Computed values

Q: What does HSE06 with spin–orbit coupling give for conduction electrons in rhombohedral caesium germanium bromide (R3m, #160)?
A: The maximum power factor divided by relaxation time at 300 K is 10 ×10¹⁰ W/(m K² s), the maximum power factor divided by relaxation time at 600 K is 41 ×10¹⁰ W/(m K² s) and the maximum power factor divided by relaxation time at 900 K is 84 ×10¹⁰ W/(m K² s).

Q: What does HSE06 with spin–orbit coupling give for electrons in MgTeO3 (Pnma)?
A: The maximum power factor divided by relaxation time at 300 K is 18 ×10¹⁰ W/(m K² s), the maximum power factor divided by relaxation time at 600 K is 38 ×10¹⁰ W/(m K² s) and the maximum power factor divided by relaxation time at 900 K is 52 ×10¹⁰ W/(m K² s).

Task: estimate the HSE06 result for hole-type charge carriers in half-Heusler BiPdHo.
Answer: maximum power factor divided by relaxation time at 300 K 7.1 ×10¹⁰ W/(m K² s), maximum power factor divided by relaxation time at 600 K 19 ×10¹⁰ W/(m K² s) and maximum power factor divided by relaxation time at 900 K 32 ×10¹⁰ W/(m K² s)

Task: estimate the HSE06 with spin–orbit coupling result for hole-type charge carriers in tetragonal AlCuGeSe4 (I-4, #82).
Answer: maximum power factor divided by relaxation time at 300 K 18 ×10¹⁰ W/(m K² s), maximum power factor divided by relaxation time at 600 K 49 ×10¹⁰ W/(m K² s) and maximum power factor divided by relaxation time at 900 K 72 ×10¹⁰ W/(m K² s)

Q: What does HSE06 with spin–orbit coupling give for electrons in YZnSn (P63/mmc)?
A: The maximum power factor divided by relaxation time at 900 K is 11 ×10¹⁰ W/(m K² s).

Task: estimate the HSE06 with spin–orbit coupling result for conduction electrons in monoclinic CuBSeS (Cc, #9).
Answer: maximum PF/τ at 300 K with a Seebeck coefficient of at least 100 μV/K in magnitude 2.7 ×10¹⁰ W/(m K² s) and maximum PF/τ at 600 K with a Seebeck coefficient of at least 100 μV/K in magnitude 12 ×10¹⁰ W/(m K² s)

Q: What does HSE06 with spin–orbit coupling give for conduction electrons in monoclinic gallium niobate (C2/m, #12)?
A: The maximum power factor divided by relaxation time at 300 K is 14 ×10¹⁰ W/(m K² s), the maximum power factor divided by relaxation time at 600 K is 31 ×10¹⁰ W/(m K² s) and the maximum power factor divided by relaxation time at 900 K is 45 ×10¹⁰ W/(m K² s).

Task: estimate the HSE06 with spin–orbit coupling result for conduction electrons in chalcopyrite-ordered Ga2SbAs.
Answer: maximum PF/τ at 300 K with a Seebeck coefficient of at least 100 μV/K in magnitude 12 ×10¹⁰ W/(m K² s) and maximum PF/τ at 600 K with a Seebeck coefficient of at least 100 μV/K in magnitude 39 ×10¹⁰ W/(m K² s)

Task: estimate the HSE06 with spin–orbit coupling result for conduction electrons in cubic AlRhTiMg (F-43m, #216).
Answer: maximum power factor divided by relaxation time at 300 K 14 ×10¹⁰ W/(m K² s), maximum power factor divided by relaxation time at 600 K 39 ×10¹⁰ W/(m K² s) and maximum power factor divided by relaxation time at 900 K 64 ×10¹⁰ W/(m K² s)

Q: What does r2SCAN with spin–orbit coupling give for hole-type charge carriers in rhombohedral CaPdB2O6 (R-3, #148)?
A: The maximum power factor divided by relaxation time at 300 K is 30 ×10¹⁰ W/(m K² s), the maximum power factor divided by relaxation time at 600 K is 41 ×10¹⁰ W/(m K² s) and the maximum power factor divided by relaxation time at 900 K is 46 ×10¹⁰ W/(m K² s).

Task: estimate the r2SCAN with spin–orbit coupling result for conduction electrons in rhombohedral BaMgS2O8 (R-3, #148).
Answer: maximum PF/τ at 300 K with a Seebeck coefficient of at least 100 μV/K in magnitude 2.9 ×10¹⁰ W/(m K² s) and maximum PF/τ at 600 K with a Seebeck coefficient of at least 100 μV/K in magnitude 10 ×10¹⁰ W/(m K² s)

Task: estimate the r2SCAN with spin–orbit coupling result for conduction electrons in monoclinic V2TiBaO8 (C2/m, #12).
Answer: maximum power factor divided by relaxation time at 300 K 6.5 ×10¹⁰ W/(m K² s), maximum power factor divided by relaxation time at 600 K 13 ×10¹⁰ W/(m K² s) and maximum power factor divided by relaxation time at 900 K 18 ×10¹⁰ W/(m K² s)

Q: What does r2SCAN with spin–orbit coupling give for hole-type charge carriers in tetragonal Th2N2Te (I4/mmm, #139)?
A: The maximum PF/τ at 300 K with a Seebeck coefficient of at least 100 μV/K in magnitude is 3.1 ×10¹⁰ W/(m K² s) and the maximum PF/τ at 600 K with a Seebeck coefficient of at least 100 μV/K in magnitude is 21 ×10¹⁰ W/(m K² s).

Q: What does r2SCAN with spin–orbit coupling give for conduction electrons in rhombohedral InYS2 (R3m, #160) (remark: The undoped crystal's own electrons and holes change the coefficient by 10 μV/K or more up to 10¹⁸ per cm³ at 900 K, and the second set's often at heavier doping and lower temperature too. Those values hang on the gap, and on giving electrons and holes the same relaxation time. r2SCAN usually makes a gap too narrow. HSE06 gives these bands a gap of 1.46 eV)?
A: The maximum power factor divided by relaxation time at 300 K is 21 ×10¹⁰ W/(m K² s), the maximum power factor divided by relaxation time at 600 K is 50 ×10¹⁰ W/(m K² s) and the maximum power factor divided by relaxation time at 900 K is 70 ×10¹⁰ W/(m K² s).

Q: What does HSE06 with spin–orbit coupling give for conduction electrons in rhombohedral GaZnAsS (R3m, #160)?
A: The maximum power factor divided by relaxation time at 300 K is 3.9 ×10¹⁰ W/(m K² s), the maximum power factor divided by relaxation time at 600 K is 15 ×10¹⁰ W/(m K² s) and the maximum power factor divided by relaxation time at 900 K is 36 ×10¹⁰ W/(m K² s).

Q: What does r2SCAN with spin–orbit coupling give for conduction electrons in tetragonal ZnCdGe2P4 (I-4, #82)?
A: The maximum power factor divided by relaxation time at 300 K is 16 ×10¹⁰ W/(m K² s), the maximum power factor divided by relaxation time at 600 K is 51 ×10¹⁰ W/(m K² s) and the maximum power factor divided by relaxation time at 900 K is 84 ×10¹⁰ W/(m K² s).